{"compound": "KPO2F2", "space_group": "Pnma", "method": "r2SCAN", "mean Bader charge (K) [e]": 0.91, "mean Bader charge (P) [e]": 3.87, "mean Bader charge (O) [e]": -1.55, "mean Bader charge (F) [e]": -0.85}
{"compound": "LaBi6O4(PO4)4", "space_group": "P-1", "method": "r2SCAN", "mean Bader charge (La) [e]": 2.27, "mean Bader charge (Bi) [e]": 1.95, "mean Bader charge (P) [e]": 3.86, "mean Bader charge (O) [e]": -1.47}
{"compound": "Cs2RbInF6", "space_group": "Fm-3m", "method": "r2SCAN", "mean Bader charge (Cs) [e]": 0.93, "mean Bader charge (Rb) [e]": 0.90, "mean Bader charge (In) [e]": 2.17, "mean Bader charge (F) [e]": -0.82}
{"compound": "Na2PdPtO4", "space_group": "P2/m", "method": "r2SCAN", "mean Bader charge (Na) [e]": 0.87, "mean Bader charge (Pd) [e]": 0.81, "mean Bader charge (Pt) [e]": 1.56, "mean Bader charge (O) [e]": -1.03}
{"compound": "Mo3OsBe8", "space_group": "P3m1", "method": "r2SCAN", "mean Bader charge (Mo) [e]": -0.42, "mean Bader charge (Os) [e]": -3.44}
{"compound": "BaCu5Si2", "space_group": "Immm", "method": "r2SCAN", "mean Bader charge (Ba) [e]": 1.26, "mean Bader charge (Cu) [e]": -0.18, "mean Bader charge (Si) [e]": -0.19}
{"compound": "K3CrH7", "space_group": "Fmm2", "method": "r2SCAN", "mean Bader charge (K) [e]": 0.81, "mean Bader charge (Cr) [e]": 1.26, "mean Bader charge (H) [e]": -0.53}
{"compound": "Cs3Pu2Br9", "space_group": "P-3m1", "method": "r²SCAN+U", "mean Bader charge (Cs) [e]": 0.88, "mean Bader charge (Pu) [e]": 1.91, "mean Bader charge (Br) [e]": -0.72}
{"compound": "Eu2TlIn3", "space_group": "P3m1", "method": "r2SCAN", "mean Bader charge (Eu) [e]": 1.21, "mean Bader charge (Tl) [e]": -0.84, "mean Bader charge (In) [e]": -0.53}
{"compound": "Ca3Mg7Cu2", "space_group": "R-3m", "method": "r2SCAN", "mean Bader charge (Ca) [e]": 1.28, "mean Bader charge (Mg) [e]": 0.40, "mean Bader charge (Cu) [e]": -3.33}
{"compound": "Ca2Fe2Co3C4", "space_group": "Fmmm", "method": "r2SCAN", "mean Bader charge (Ca) [e]": 1.33, "mean Bader charge (Fe) [e]": 0.57, "mean Bader charge (Co) [e]": 0.30, "mean Bader charge (C) [e]": -1.17}
{"compound": "ScRh2Sn", "space_group": "P4/mmm", "method": "r2SCAN", "mean Bader charge (Sc) [e]": 1.61, "mean Bader charge (Rh) [e]": -0.98, "mean Bader charge (Sn) [e]": 0.35}
{"compound": "Ba2Pd4AgSn3", "space_group": "P-4m2", "method": "r2SCAN", "mean Bader charge (Ba) [e]": 1.30, "mean Bader charge (Pd) [e]": -0.75, "mean Bader charge (Ag) [e]": -0.16, "mean Bader charge (Sn) [e]": 0.18}
{"compound": "C4H2N5NaO", "space_group": "P21/c", "method": "r²SCAN+rVV10", "mean Bader charge (Na) [e]": 0.90, "mean Bader charge (C) [e]": 0.79, "mean Bader charge (O) [e]": -1.29, "mean Bader charge (N) [e]": -0.81, "mean Bader charge (H) [e]": 0.62}
{"compound": "YRh2Al3", "space_group": "P6/mmm", "method": "r2SCAN", "mean Bader charge (Y) [e]": 1.69, "mean Bader charge (Rh) [e]": -2.91, "mean Bader charge (Al) [e]": 1.38}
{"compound": "Tl3Cu3Ta2S8", "space_group": "C2", "method": "r²SCAN+rVV10", "mean Bader charge (Tl) [e]": 0.68, "mean Bader charge (Cu) [e]": 0.46, "mean Bader charge (Ta) [e]": 1.95, "mean Bader charge (S) [e]": -0.91}
{"compound": "Ce2NpTaN6", "space_group": "P2_1/c", "method": "r2SCAN", "mean Bader charge (Ce) [e]": 2.05, "mean Bader charge (Np) [e]": 2.34, "mean Bader charge (Ta) [e]": 2.63, "mean Bader charge (N) [e]": -1.51}
{"compound": "RaEuHfSnO6", "space_group": "F-43m", "method": "r2SCAN", "mean Bader charge (Ra) [e]": 1.60, "mean Bader charge (Eu) [e]": 1.61, "mean Bader charge (Hf) [e]": 2.68, "mean Bader charge (Sn) [e]": 2.57, "mean Bader charge (O) [e]": -1.41}
{"compound": "Na2AuZn3", "space_group": "R-3m", "method": "r2SCAN", "mean Bader charge (Na) [e]": 0.79, "mean Bader charge (Au) [e]": -1.10, "mean Bader charge (Zn) [e]": -0.16}
{"compound": "NaCaSiO3(OH)", "space_group": "P21", "method": "r2SCAN", "mean Bader charge (Na) [e]": 0.88, "mean Bader charge (Ca) [e]": 1.63, "mean Bader charge (H) [e]": 0.63, "mean Bader charge (Si) [e]": 3.30, "mean Bader charge (O) [e]": -1.61}
{"compound": "K2TlCaCl6", "space_group": "P21/c", "method": "r²SCAN+rVV10", "mean Bader charge (K) [e]": 0.87, "mean Bader charge (Tl) [e]": 1.06, "mean Bader charge (Ca) [e]": 1.59, "mean Bader charge (Cl) [e]": -0.73}
{"compound": "GaTa4Te6Se2", "space_group": "Imm2", "method": "r²SCAN+rVV10", "mean Bader charge (Ga) [e]": 0.66, "mean Bader charge (Ta) [e]": 1.27, "mean Bader charge (Te) [e]": -0.66, "mean Bader charge (Se) [e]": -0.88}
{"compound": "HfMn2", "space_group": "P6_3/mmc", "method": "r2SCAN", "mean Bader charge (Hf) [e]": 1.14, "mean Bader charge (Mn) [e]": -0.57}
{"compound": "DyCoGa5", "space_group": "P4/mmm", "method": "r2SCAN", "mean Bader charge (Dy) [e]": 1.36, "mean Bader charge (Co) [e]": -0.57, "mean Bader charge (Ga) [e]": -0.16}
{"compound": "Ba2ScSnTe5", "space_group": "Cmc21", "method": "r²SCAN+rVV10", "mean Bader charge (Ba) [e]": 1.40, "mean Bader charge (Sc) [e]": 1.71, "mean Bader charge (Sn) [e]": 0.67, "mean Bader charge (Te) [e]": -1.04}
{"compound": "NiCoS4", "space_group": "P2/m", "method": "r²SCAN+rVV10", "mean Bader charge (Ni) [e]": 0.71, "mean Bader charge (Co) [e]": 0.77, "mean Bader charge (S) [e]": -0.37}
{"compound": "NaLuPo2", "space_group": "R-3m", "method": "r²SCAN+rVV10", "mean Bader charge (Na) [e]": 0.85, "mean Bader charge (Lu) [e]": 1.76, "mean Bader charge (Po) [e]": -1.30}
{"compound": "KTl2YCl6", "space_group": "P2_1/c", "method": "r²SCAN+rVV10", "mean Bader charge (K) [e]": 0.86, "mean Bader charge (Tl) [e]": 0.76, "mean Bader charge (Y) [e]": 2.18, "mean Bader charge (Cl) [e]": -0.76}
{"compound": "NdSe2", "space_group": "P21/c", "method": "r²SCAN+rVV10", "mean Bader charge (Nd) [e]": 1.87, "mean Bader charge (Se) [e]": -0.93}
{"compound": "YSc3Ni2", "space_group": "Pmc2_1", "method": "r2SCAN", "mean Bader charge (Y) [e]": 1.36, "mean Bader charge (Sc) [e]": 1.24, "mean Bader charge (Ni) [e]": -2.54}
{"compound": "U3Ni4P4", "space_group": "Immm", "method": "r2SCAN", "mean Bader charge (U) [e]": 1.57, "mean Bader charge (Ni) [e]": -0.24, "mean Bader charge (P) [e]": -0.94}
{"compound": "NaCeCuCl6", "space_group": "C2/c", "method": "r²SCAN+rVV10", "mean Bader charge (Na) [e]": 0.89, "mean Bader charge (Ce) [e]": 2.17, "mean Bader charge (Cu) [e]": 0.95, "mean Bader charge (Cl) [e]": -0.67}